Within r2SCAN+rVV10, the trigonal BaMg2As2(0001)/cubic GaAs(110) interface is found to have a W_sep of 0.73 J m-2, a shortest nearest-neighbor distance across the interface of 2.52 Å and an interface dipole Δ of -1.25 eV.
GaMg2AgTe4 (I-42m, tetragonal) was studied in r2SCAN+rVV10, where its vibrational Helmholtz energy A_vib at 50 K equals 24 meV atom⁻¹, its vibrational Helmholtz energy A_vib at 100 K equals 17 meV atom⁻¹, its vibrational Helmholtz energy A_vib at 200 K equals -9 meV atom⁻¹, its vibrational Helmholtz energy A_vib at 298 K equals -47 meV atom⁻¹, its vibrational Helmholtz energy A_vib at 600 K equals -205 meV atom⁻¹ and its vibrational Helmholtz energy A_vib at 1000 K equals -476 meV atom⁻¹.
A tellurium-site vacancy (V_Te) in Ge3TeSe2 (P3m1, trigonal) was studied in DD-RSH-CAM (remark: further charges may be stable), where its transition level ε(0/-) measured from the VBM equals 0.00 eV, its transition level ε(0/-) measured down from the CBM equals 0.55 eV, its transition level ε(-/2-) measured from the VBM equals 0.00 eV and its transition level ε(-/2-) measured down from the CBM equals 0.55 eV.
ordered K0.5Li0.5MgBr3 (C2/c, monoclinic) was studied in r2SCAN+rVV10, where its effective electron mass at 6° to the c direction equals 0.38 m0, its electron effective mass m* along a direction tilted 6° from the reciprocal axis a* equals 0.41 m0 and its electron m* (∥ b) equals 0.42 m0.
Within r2SCAN meta-GGA, Ni4Hf2ScGe2Si2 (Immm, orthorhombic) is found to have a Fermi-level DOS including spin-orbit effects of 0.57 per eV per atom.
RhCo2KCl8 (R-3, rhombohedral) was studied in r2SCAN+U+rVV10, where its 300 K effective density of valence-band states N_V equals 7.6e+20 cm^-3, its valence-band separation E_v1 − E_v2 within the VBM spin channel equals 0.02 eV and its energy spacing ΔE between the α- and β-spin valence-band tops equals 0.01 eV.
Within r2SCAN+rVV10, Im-3m W(110) on Pnma YAlO3(001), fit 3 is found to have a shortest nearest-neighbor distance across the interface of 2.00 Å and an interface dipole Δ of 1.45 eV.
Within r2SCAN+rVV10, Ni(IO3)2·2H2O (Pbca, orthorhombic) is found to have a hole eff. mass (b direction) of 3.6 m0 and an effective hole mass parallel to a of 9.0 m0.
C32H32N2O4Zn (C2, monoclinic) was studied in r2SCAN+rVV10, where its calculated smallest direct gap equals 2.22 eV.
Within r2SCAN meta-GGA, MgHgSi2P4 (I-4) is found to have a second-order elastic constant C11 of 125 GPa, a second-order elastic constant C12 of 59.6 GPa, a second-order elastic constant C13 of 65.9 GPa, a second-order elastic constant C33 of 108 GPa, a second-order elastic constant C44 of 56.0 GPa and a second-order elastic constant C66 of 52.9 GPa.
Within r2SCAN meta-GGA, Y3BO6 (Cmc21, orthorhombic) is found to have a distance to the convex hull of 76 meV atom⁻¹, an energy of cohesion of 7.11 eV atom⁻¹ and a calculated density of 5.10 g/cm^3.
MnCo2Se4 (Fd-3m, cubic) was studied in HSE06 hybrid DFT, where its electronic contribution to the dielectric constant equals 11.7, its n equals 3.43, its refractive index anisotropy (Δn) equals 0.000, its normal-incidence reflectance below the band gap equals 0.300 and its electronic part of the polarisability (α_el) equals 24.6 Å³ per formula unit.